DFT results

Task: estimate the r²SCAN+D3(BJ) result for Sr<sub>2</sub>LaNbO<sub>6</sub> (R-3).
Answer: lowest optical phonon at the zone centre (negative if imaginary) 61.65 cm⁻¹, mean electronic relative permittivity 4.288, long-wavelength refractive index (mean over directions) 2.071 and birefringence (extraordinary less ordinary index) -0.021

Q: What does r²SCAN+rVV10 give for C<sub>3</sub>H<sub>6</sub>O<sub>2</sub> (P2<sub>1</sub>/c)?
A: The mean electron mass is 2.50 m_e.

Q: What does PET-OMat-S (machine-learned potential) give for CaYLi<sub>2</sub>Ga<sub>2</sub> (P-3m1) (remark: without LO-TO splitting)?
A: The top optical phonon is 357 cm-1.

Task: estimate the r2SCAN meta-GGA result for CuRhS<sub>2</sub> (P2<sub>1</sub>/m).
Answer: nearest neighbours (Cu–S) 2.14 Å and nearest neighbours (Rh–S) 2.35 Å

Task: estimate the r2SCAN meta-GGA result for KNaReH9 (Pnma).
Answer: elastic constant (C11) 41.4 GPa, elastic constant (C12) 14.0 GPa, elastic constant (C13) 16.6 GPa, elastic constant (C22) 39.6 GPa, elastic constant (C23) 15.1 GPa and elastic constant (C33) 38.2 GPa

Task: estimate the r2SCAN meta-GGA result for TiRhIn<sub>5</sub> (P4/mmm).
Answer: energy of formation -0.27 eV/atom

Q: What does OFR2 give for a neutral gallium-site vacancy (V<sub>Ga</sub>) (site 2 of 3) in Ga<sub>3</sub>BN<sub>2</sub>As<sub>2</sub> (Cm) (32-atom cell)?
A: The density of states within about 0.4 eV of the Fermi level is 0.193 states/eV per atom.

Task: estimate the r2SCAN meta-GGA result for Sc<sub>3</sub>Zr<sub>2</sub>Zn (P4/mmm).
Answer: quadrupole coupling size (Zn) 5.99 MHz and highest NQR line (Zn) 1.80 MHz

Q: What does r2SCAN meta-GGA give for a (20-1) slab of Eu<sub>2</sub>Os<sub>3</sub>B<sub>5</sub> (C2) (top layer B, then Eu)?
A: The work function is 2.95 eV.

Task: estimate the r²SCAN shifted to the HSE06 gap result for α-hafnium oxyphosphate (C2/m).
Answer: refractive index at long wavelengths 1.74, electronic permittivity 3.01, refractive index at 589 nm 1.75, birefringence at long wavelengths 0.011, birefringence at 589 nm 0.011 and Abbe number 58

Q: What does HSE06+SOC give for the CdS/MgS heterojunction (substrate: ZnSe(001))?
A: The electron barrier from the first layer into the second is 1.495 eV, the hole barrier from the first layer into the second is 1.003 eV, the theoretical first layer's gap is 2.041 eV and the theoretical second layer's gap is 4.539 eV.

Task: estimate the HISS result for La<sub>2</sub>AsTe (P4/mmm).
Answer: theoretical band gap 0.00 eV

Q: What does r2SCAN meta-GGA give for InSn<sub>2</sub>SbO<sub>8</sub> (C2/c)?
A: The net moment is 0.00 μB/atom.

Task: estimate the r2SCAN meta-GGA result for Ni3Ag2PtCu9 (Cm).
Answer: net moment 0.10 μB/atom

Task: estimate the PET-OMat-S (machine-learned potential) result for CaRh<sub>2</sub>GaSi (I4mm).
Answer: shear modulus (Hill average) 50.94 GPa, Young's modulus (Hill average) 130.5 GPa, elastic constant C11 163.8 GPa, elastic constant C12 68.55 GPa, elastic constant C13 72.06 GPa and elastic constant C33 140.5 GPa

Task: estimate the rVV10 result for As2S2Se (R-3m).
Answer: mean electron mass 0.15 m_e

Q: What does MACE-MPA-0 (machine-learned potential) give for a neutral aluminum antisite on the titanium site (Al<sub>Ti</sub>) in ZrTi<sub>2</sub>Al<sub>5</sub> (C2/m) (32-atom cell, from the pure elements)?
A: The defect formation energy is 0.30 eV.

Q: What does MACE-MPA-0 (machine-learned potential) give for LiIr<sub>2</sub>AuO<sub>6</sub> (R3)?
A: The elastic constant C44 is 60.89 GPa, the Poisson's ratio (Hill average) is 0.377, the longitudinal speed of sound in a polycrystal is 4.725 km/s, the transverse speed of sound in a polycrystal is 2.099 km/s and the elastic Debye temperature is 316.6 K.

Q: What does r²SCAN+SOC give for conduction electrons in delta′-strontium metasilicate (P2<sub>1</sub>/c)?
A: The Seebeck coefficient at 300 K (doping 1e+18 per cm³) is -388 μV/K, the Seebeck coefficient at 300 K (doping 1e+19 per cm³) is -198 μV/K and the Seebeck coefficient at 300 K (doping 1e+20 per cm³) is -61 μV/K.

Task: estimate the r2SCAN meta-GGA result for a neutral O vacancy (next to 3 Fe and 1 Mn) in MnZnFe4O8 (F-43m) (28-atom cell, from the pure elements) (remark: doubtful).
Answer: defect formation energy 3.56 eV

Task: estimate the r2SCAN meta-GGA result for Co<sub>5</sub>Ge (Cmmm).
Answer: energy of formation 0.03 eV/atom

Task: estimate the GGA-PBEsol result for AgGeTaO<sub>5</sub> (C2/c).
Answer: lowest optical phonon at the zone centre (negative if imaginary) -42.66 cm⁻¹, mean electronic relative permittivity 4.820 and long-wavelength refractive index (mean over directions) 2.195

Q: What does r2SCAN meta-GGA give for CaAg2Au4Al (R-3m)?
A: The field gradient Vzz (Ca) is 0.43 ×10²¹ V/m², the field gradient's asymmetry (Ca) is 0.00, the quadrupole coupling size (Ca) is 0.428 MHz, the highest NQR line (Ca) is 0.092 MHz, the field gradient Vzz (Ag) is 0.58 ×10²¹ V/m² and the field gradient's asymmetry (Ag) is 0.00.

Task: estimate the HSE06+SOC result for hole carriers in Sn<sub>3</sub>SeS<sub>2</sub> (P-3m1).
Answer: Seebeck coefficient at 900 K (doping 1e+18 per cm³) -14 μV/K, Seebeck coefficient at 900 K (doping 1e+19 per cm³) 14 μV/K, Seebeck coefficient at 900 K (doping 1e+20 per cm³) 139 μV/K and Seebeck coefficient at 900 K (doping 1e+21 per cm³) 89 μV/K

Q: What does r2SCAN meta-GGA give for Ba<sub>3</sub>Rh<sub>2</sub>O<sub>7</sub> (I4/mmm)?
A: The mean field temperature is 401 K and the Curie Weiss temperature is 391 K.

Q: What does r2SCAN meta-GGA give for Ba6RhPtAg2 (P21/c)?
A: The field gradient Vzz (Rh) is -0.92 ×10²¹ V/m², the field gradient's asymmetry (Rh) is 0.83, the field gradient Vzz (Ag) is 2.79 ×10²¹ V/m² and the field gradient's asymmetry (Ag) is 0.39.

Q: What does GGA-PBEsol give for B<sub>3</sub>N<sub>2</sub>P (I-4m2)?
A: The lowest optical phonon at the zone centre (negative if imaginary) is 348.7 cm⁻¹, the mean electronic relative permittivity is 8.068, the mean lattice thermal conductivity at 300 K is 198.7 W/(m K), the lattice thermal conductivity across the c axis at 300 K is 222.8 W/(m K), the mean lattice thermal conductivity at 300 K with a single isotope of each element is 218.6 W/(m K) and the long-wavelength refractive index (mean over directions) is 2.840.

Q: What does r²SCAN+rVV10 give for NaAg<sub>2</sub>Np<sub>3</sub>S<sub>8</sub> (R3m)?
A: The states at the Fermi level per eV per atom of its element (Ag 4d) is 0.21, the states at the Fermi level per eV per atom of its element (Np 6d) is 0.025, the states at the Fermi level per eV per atom of its element (Np 5f) is 0.26 and the states at the Fermi level per eV per atom of its element (S 3p) is 0.19.

Q: What does r2SCAN meta-GGA give for a dilute Ca solute in Fe2Al3Si3 (P21/c) (remark: it replaces Al; with a chemical potential of -0.04 eV for the replaced atom)?
A: The heat of solution from its element is 0.94 eV.

Task: estimate the r²SCAN+rVV10 result for In(SeH)Se (Cc).
Answer: hole density of states mass 1.9 m_e, effective density of valence states at 300 K 6.8e+19 per cm³ and distance to the next valence band 0.23 eV

Q: What does r²SCAN+DMFT at 600 K with a fixed double counting, paramagnetic give for Y<sub>3</sub>RuGe<sub>2</sub> (Pnma)?
A: The paramagnet's gap by DMFT is 0.0 eV, the mass enhancement by DMFT is 1.04, the electronic heat capacity coefficient γ by DMFT, per formula unit is 7.8 mJ/(mol K²), the instantaneous local moment by DMFT is 1.447 μB and the lasting local moment by DMFT is 0.06 μB.

Q: What does r2SCAN meta-GGA give for HfTiPdAg (P4mm)?
A: The elastic constant (C11) is 183 GPa, the elastic constant (C12) is 105 GPa, the elastic constant (C13) is 105 GPa, the elastic constant (C33) is 172 GPa, the elastic constant (C44) is 90.1 GPa and the elastic constant (C66) is 82.9 GPa.